First-principles data

SnPbGe2Se4 (space group Pm) | rVV10 | conventional cell volume (Z = 1): 216.5 Å³
MgCu5 (space group P-62m) | r2SCAN | conventional cell volume (6 atoms): 74.82 Å³ | volume per atom: 12.47 Å³